{"compound": "Y3PdCu2", "space_group": "P4/mmm", "method": "r2SCAN", "conventional cell volume [Å³]": 125.9, "number of formula units Z": 1, "volume per atom [Å³]": 20.99}
{"compound": "LaIr3Ge2", "space_group": "P6/mmm", "method": "r2SCAN", "conventional cell volume (Z = 1) [Å³]": 106.1, "volume per atom [Å³]": 17.68}